Calculated properties

r2SCAN+rVV10 run on strontium magnesium arsenide (Sr2MgAs2) (space group Ibam) finished: pressure derivative of the band gap = -40.6 meV/GPa, computed dE_g/d ln V = 1.84 eV, computed volume deformation potential of the minimum direct band gap = 1.84 eV, inverse volume compressibility = 45.4 GPa
Boltzmann equation in r2SCAN+rVV10 run on cesium cadmium tin selenide (Cs2CdSnSe4) (space group C2/c), temperature: 300 finished: isotropic average of the lattice thermal conductivity tensor at room temperature (Boltzmann transport, r2SCAN meta-GGA) = 0.28 W/mK, lattice thermal conductivity along the least conductive direction at room temperature (BTE, r2SCAN) = 0.23 W/mK, κL,max/κL,min at room temperature (r2SCAN, BTE) = 1.34, r2SCAN+vdW average phonon linewidth-to-frequency ratio at room temperature = 6.8 %, proportion of κ_lat due to interband phonon tunnelling at room temperature (r2SCAN with vdW interactions) = 47 %
r²SCAN run on intermetallic Ba5Ga2Al3Pb (space group P-6m2) finished: occupation n_3p per Al atom = 2.5, aluminum 3p band centre (filled states only, Fermi level at zero) = -2.51 eV, occupation n_6s per Pb atom = 1.8, lead 6s band centre (filled states only, Fermi level at zero) = -7.66 eV, occupation n_6p per Pb atom = 4.3, lead 6p band centre (filled states only, Fermi level at zero) = -0.83 eV
HSE06 run on Ca4NF5 (space group P2/m) finished: computed direct gap Eg^dir = 3.63 eV
r²SCAN run on HfCu2Zn (space group P63/mmc) finished: bulk elastic modulus = 143 GPa
r²SCAN run on intermetallic NiRhPt2 (space group I4/mmm) finished: main component Vzz of the EFG tensor at Ni = -1.69 ×10²¹ V/m², ηQ(Ni) = 0.00, modulus of the nickel nuclear quadrupole coupling e²Qq/h = 6.61 MHz, highest Ni NQR frequency = 3.31 MHz, main component Vzz of the EFG tensor at Rh = -1.76 ×10²¹ V/m², ηQ(Rh) = 0.00
r2SCAN with spin–orbit coupling run on HgZnTe2 (space group I-42d), electrons (remark: The undoped crystal's own electrons and holes change the coefficient by 10 μV/K or more up to 10¹⁸ per cm³ at 900 K, and the second set's often at heavier doping and lower temperature too. Those values hang on the gap, and on giving electrons and holes the same relaxation time. r2SCAN usually makes a gap too narrow. HSE06 gives these bands a gap of 0.79 eV) finished: peak relaxation-time-normalized power factor at 900 K with S at least 100 μV K⁻¹ in absolute value = 4.2 ×10¹⁰ W/(m K² s)
MS-PBEl run on Mg4VPAs6 (space group Cm) finished: average volume per atom = 25 Å^3/atom
MACE-MPA-0 (machine-learned potential) run on Cu2SnSTe2 (space group Cmc2_1) finished: bulk elastic modulus = 42 GPa
r2SCAN+rVV10 with HSE06 band edges run on fcc Pt(100)/tetragonal ZrO2(001) interface, fit 2 (remark: this method failed a lab check: a barrier's change between two metals on one substrate) finished: ΦBn = 2.03 eV, ΦBp = 3.66 eV
HSE06 run on tetragonal Sr2FeMoO6 (space group I4/mmm) (remark: doubtful) finished: largest atomic spin magnetic moment = 4.072 μB
MACE-MPA-0 (machine-learned potential) run on HfTiZr2O2 (space group Pm), Pm order with 62% unlike pairs finished: E − E(Pm order, 46% unlike pairs) = 1.649 meV/atom
r2SCAN with HSE06 band edges run on cristobalite-type BPO4, Cu_i center, under the most favorable growth conditions for the defect (remark: further charges may be stable) finished: defect formation energy ΔHD,q (q = +2, EF = EV) = -4.19 eV, defect formation energy ΔHD,q (q = +1, EF = EV) = -2.13 eV, defect formation energy ΔHD,q (q = 0, EF = EV) = 5.14 eV, defect formation energy ΔHD,q (q = -1, EF = EV) = 11.88 eV
PBEsol run on Co2SiGe2 (space group P-3m1) finished: average volume per atom = 13 Å^3/atom
r²SCAN run on cesium potassium tin oxide (Cs3KSnO4) (space group P-1) finished: net spin moment = 0.0 Bohr magnetons per atom
r2SCAN+rVV10 run on americium iodide (AmI3) (space group R-3) finished: local magnetic moment on Am = 6.12 μB, local magnetic moment on I = -0.11 μB
r²SCAN run on nickel zinc boride (Ni3ZnB) (space group Pmma) finished: average volume per atom = 10 Å^3/atom
r²SCAN run on barium cadmium uranium oxide (Ba2CdUO6) (space group Fm-3m) finished: average QTAIM charge of Ba = 1.62 e, average QTAIM charge of Cd = 1.34 e, average QTAIM charge of U = 2.90 e, average QTAIM charge of O = -1.25 e
r²SCAN run on intermetallic YTaFe2 (space group P4/mmm) finished: main component Vzz of the EFG tensor at Y = -9.90 ×10²¹ V/m², ηQ(Y) = 0.00, main component Vzz of the EFG tensor at Ta = 22.8 ×10²¹ V/m², ηQ(Ta) = 0.00, modulus of the tantalum nuclear quadrupole coupling e²Qq/h = 1747 MHz, highest Ta NQR frequency = 374 MHz
r²SCAN run on barium lanthanum oxide (Ba2La2O5) (space group P2_1/c) (remark: doubtful) finished: harmonic average of the effective mass of holes over crystal directions = 3.990 m_0
DD-RSH-CAM run on In2P2S2Te5Se (space group P1), -0.5% uniaxial deformation along [010] finished: computed band gap = 1.5 eV
HSE06 with spin–orbit coupling run on HgCd2Te2Se (space group Cmc2_1), valence-band holes finished: largest ratio of power factor to scattering time at room temperature = 5.0 ×10¹⁰ W/(m K² s), largest ratio of power factor to scattering time at 600 K = 14 ×10¹⁰ W/(m K² s), largest ratio of power factor to scattering time at 900 K = 24 ×10¹⁰ W/(m K² s)
r2SCAN with HSE06 band edges run on xenotime YPO4 (space group I41/amd), Mg on Y's site (remark: further charges may be stable) finished: number of unpaired spins in charge state 0 = 1, number of unpaired spins in charge state -1 = 0.00
r2SCAN+rVV10 with HSE06 band edges run on cadmium zinc telluride (Cd3ZnTe4) (space group I-42m), V_Te center finished: ZPL (h⁺ capture at q = +1) = 1.15 eV, avg. phonon energy (h⁺ capture at q = +1) = 7 meV, classical barrier height Eb for nonradiative h⁺ capture at q = +1 = 0.00 eV